Simulation summary

We ran DFT-HSE06 on Zr7Sn16TcO48 (space group P-31m, #162) and found that its theoretical electronic band gap is 3.50 eV.
We ran DFT-PBEsol on Ti3Co2Cu (space group P4/mmm) (+2.25% shear strain between [001] and [100]) and found that its theoretical electronic band gap is 0.00 eV.
When LaBePuN3 (space group P-1, #2) is calculated with DFT-HSE06, the theoretical electronic band gap is 1.34 eV.
We ran HSE06 with spin-orbit coupling on Cs3BaSrAu4Bi (space group R3m, #160) and found that its theoretical electronic band gap is 0.00 eV.